Calculated properties

| Formula | Space group | Method | Result |
|---|---|---|---|
| LaScSe2 | R3m | HSE | cell volume V (hexagonal axes) 289.6 Å³; number of formula units Z 3 |
| Ba3CdF8 | Pm, #6 | SevenNet-l3i5 (machine-learned potential) | cell volume V 211.6 Å³; number of formula units Z 1 |
| BaSiZn3 | P4/nmm, #129 | GGA-PBEsol | cell volume V 203.6 Å³; number of formula units Z 2; volume per atom 20.36 Å³ |
| Al4Cu3 | R-3m, #166 | r²SCAN | cell volume V (hexagonal axes, Z = 3) 288.4 Å³; volume per atom 13.73 Å³ |
| vulcanite CuTe | Pmmn | LDA | cell volume V 84.23 Å³; number of formula units Z 2; volume per atom 21.06 Å³ |
| Ac2Pt | Pnma, #62 | r²SCAN | cell volume V (Z = 4) 474.0 Å³ |
| O2Sr3 | Cmcm, #63 | r²SCAN | cell volume V 4125 Å³; number of formula units Z 32; volume per atom 25.78 Å³ |
| Al3Pt2 | P-3m1, #164 | BEEF-vdW | cell volume V (Z = 1) 82.15 Å³ |
| MoWNi4Si6 | Pm | GGA-PBEsol | cell volume V 152.1 Å³; number of formula units Z 1; volume per atom 12.67 Å³ |
| BaCa3LaSr | I4/mmm, #139 | GGA-PBEsol | cell volume V 1051 Å³; number of formula units Z 4; volume per atom 43.81 Å³ |
| GaAl5SbAs5 | Pmm2 | GFN1-xTB (tight binding) | cell volume V (Z = 1) 272.4 Å³; volume per atom 22.70 Å³ |
| Bi14MoO24 | P1, #1 | r²SCAN | cell volume V 665.0 Å³; number of formula units Z 1; volume per atom 17.05 Å³ |
| magnesite (CMgO3) | R-3c, #167 | HSE | cell volume V (hexagonal axes, Z = 6) 280.2 Å³; volume per atom 9.340 Å³ |
| CoFeGe4Mn2Y2 | C222, #21 | HSE | cell volume V 356.7 Å³; number of atoms in the cell 20 |
| Hf4PdRh | Cmmm, #65 | r²SCAN | cell volume V 227.0 Å³; number of formula units Z 2 |
| Ca(OH)2 | Pmn21 | r2SCAN+rVV10 | cell volume V 101.8 Å³; number of formula units Z 2 |
| SrCd11Zn11BeO24 | P1 | B3LYP | cell volume V 683.0 Å³; number of atoms in the cell 48 |
| CdI4Li2 | Cmmm, #65 | r2SCAN+D3(BJ) | cell volume V (14 atoms) 429.2 Å³; volume per atom 30.66 Å³ |
| NiScSi3 | Cmmm, #65 | GGA-PBEsol | cell volume V 297.5 Å³; number of formula units Z 4 |
| BeN2Zr | P3m1, #156 | HSEsol | cell volume V (4 atoms) 41.48 Å³ |
| AgAu2CuSc2 | I4/mmm, #139 | PET-MAD-S 1.6 (machine-learned potential) | cell volume V 423.9 Å³; number of formula units Z 4 |
| Cu2NaSe4V | P-42m, #111 | SCAN | cell volume V (8 atoms) 216.5 Å³ |
| Ag3Pt | Pm-3m | revPBE | cell volume V 69.93 Å³; number of formula units Z 1 |
| Ga4Ge3Ir3 | Im-3m, #229 | r²SCAN | cell volume V (Z = 4) 669.6 Å³; volume per atom 16.74 Å³ |